Calculated properties

## ErNd3O8Rb4 [No. 166]
r²SCAN results
effective mass of electrons in the (001) plane: 0.65 m0
electron effective mass m_e* along the c direction: 0.63 m0